As1 Ni1 O3 in P-31m, #162 was studied in r2SCAN+U with the gap of HSE06, with independent particles, where its film's extinction coefficient k at 248 nm equals 0.81 and its film's refractive index n at 248 nm equals 2.33.
Within r2SCAN, with independent particles, Bi2 Ca1 Pd1 in P4/nmm, #129 is found to have a film's extinction coefficient k at 248 nm of 1.90 and a film's refractive index n at 248 nm of 1.57.
Within r2SCAN, with independent particles, Na1 Pb1 Pr1 in P63/mmc, #194 is found to have a film's extinction coefficient k at 248 nm of 2.24 and a film's refractive index n at 248 nm of 1.43.